Computed values

| Compound | Symmetry | Theory | Plasma energy ħω_p [eV] | Root-mean-square Fermi velocity [×10⁵ m/s] | Resistivity–mean free path product (ρλ) [×10⁻¹⁶ Ω m²] | Lowest plasma frequency ωp [eV] | max. plasma freq. [eV] | ρ × λ (best axis) [×10⁻¹⁶ Ω m²] |
|---|---|---|---|---|---|---|---|---|
| YbLu2Po4 | P2/m | r2SCAN+rVV10 | 0.52 | 1.78 | 511 | 0.25 | 0.62 | 388 |
| intermetallic Hf4CuGa3 | Pmm2 | DFT-r2SCAN | 3.80 | 3.78 | 13.3 | 2.73 | 4.84 | 8.32 |